We ran r2SCAN+rVV10 on IrTe3 (space group Im-3, no. 204) and found that its E_form is 0.0 eV/atom.
We ran vdW-DF2 on HfRu6Sn (space group P4/mmm, no. 123) (remark: doubtful: it includes the strain energy of another functional's geometry) and found that its E_form is 0.2 eV/atom.
We ran r2SCAN on Sr2RhPdSn4 (space group Amm2, no. 38) and found that its stiffness coefficient c44 is 20.0 GPa, its stiffness coefficient c55 is 22.2 GPa and its stiffness coefficient c66 is 53.6 GPa.
When Al2IrO5 (space group P-3m1) is calculated with r2SCAN, the density ρ is 5.63 g/cc, the energy above the convex hull of competing phases is 324 meV atom⁻¹, the cohesive energy per atom is 5.66 eV/atom and the DOS at EF is 0.16 per eV per atom.
We ran r2SCAN+rVV10 on TlPbAsF6 (space group P3) and found that its formation energy relative to the convex hull is 40 meV atom⁻¹, its cohesive energy per atom is 3.82 eV/atom, its density ρ is 6.92 g/cc and its formation energy E_f calculated with spin–orbit coupling (SOC) is -2.223 eV/atom.
We ran HSE06 on CuO (space group P42/mmc) (+4.5% biaxial strain in the (100) plane) and found that its calculated Eg is 0.0 eV.
When Ba3In2As4 (space group C2/c, no. 15) is calculated with r2SCAN+rVV10, the band center ε_4s − E_VBM of occupied As states is -9.92 eV, the occupation n_4p per As atom is 4.4 and the band center ε_4p − E_VBM of occupied As states is -1.72 eV.
We ran r2SCAN on CaY2HfO6 (space group R3) and found that its formation energy relative to the convex hull is 49 meV atom⁻¹, its cohesive energy per atom is 7.09 eV/atom, its density ρ is 5.86 g/cc and its formation energy E_f calculated with spin–orbit coupling (SOC) is -3.712 eV/atom.